{"compound": "rhombohedral AuPtLaAg", "space_group": "R3m", "method": "revTPSS", "volume of the conventional unit cell (hexagonal axes) [Å³]": 260.5, "number of formula units Z": 3}
{"compound": "cubic PbNi2Dy", "space_group": "Fm-3m", "method": "MACE-MPA-0 (machine-learned potential)", "unit-cell volume [Å³]": 286.2, "number of formula units Z": 4}
{"compound": "cubic Pd3Sb", "space_group": "Fm-3m", "method": "r2SCAN", "cell volume (Z = 4) [Å³]": 260.2}
{"compound": "monoclinic VTiO4", "space_group": "P21/m", "method": "PBE", "unit cell volume [Å³]": 197.0, "number of formula units Z": 2}
{"compound": "orthorhombic RuCrO5", "space_group": "Imm2", "method": "r2SCAN+rVV10", "volume of the unit cell [Å³]": 154.6, "number of atoms in the cell": 14, "volume per atom [Å³]": 11.04}
{"compound": "trigonal Bi2CuNi", "space_group": "P-3m1", "method": "HSE06", "volume of the conventional unit cell [Å³]": 81.13, "number of atoms in the cell": 4}
{"compound": "VW2B2", "space_group": "P4/mbm", "method": "HISS+SOC", "volume of the unit cell (10 atoms) [Å³]": 106.1, "volume per atom [Å³]": 10.61}
{"compound": "orthorhombic HfMg2O4", "space_group": "Pbam", "method": "PET-MAD-S 1.6 (machine-learned potential)", "conventional cell volume (Z = 2) [Å³]": 158.0, "volume per atom [Å³]": 11.29}
{"compound": "α-Ga4GeO8", "space_group": "C2/m", "method": "PBEsol", "unit cell volume (26 atoms) [Å³]": 284.7, "volume per atom [Å³]": 10.95}
{"compound": "rock-salt ytterbium monosulfide", "space_group": "Fm-3m", "method": "SCAN", "unit cell volume (8 atoms) [Å³]": 168.4, "volume per atom [Å³]": 21.05}
{"compound": "trigonal InAl5P3Bi3", "space_group": "P3m1", "method": "r2SCAN", "volume of the conventional unit cell [Å³]": 320.5, "number of atoms in the cell": 12}
{"compound": "orthorhombic Pb4PoS3", "space_group": "Amm2", "method": "r2SCAN+rVV10", "volume of the conventional unit cell [Å³]": 463.7, "number of atoms in the cell": 16}
{"compound": "cubic OsTiTe", "space_group": "F-43m", "method": "vdW-DF3-opt1", "unit cell volume [Å³]": 231.6, "number of atoms in the cell": 12}
{"compound": "rhombohedral InBPSb", "space_group": "R3m", "method": "optB88-vdW", "unit-cell volume (hexagonal axes, Z = 3) [Å³]": 275.0}
{"compound": "hexagonal tin disulfide (SnS2)", "space_group": "P63/mmc", "method": "PBE+D3(BJ)", "volume of the unit cell (Z = 2) [Å³]": 132.6}
{"compound": "tetragonal RuMn7", "space_group": "I4/mmm", "method": "PBEsol", "remark": "not the ground state; doubtful", "volume of the conventional unit cell [Å³]": 172.3, "number of atoms in the cell": 16}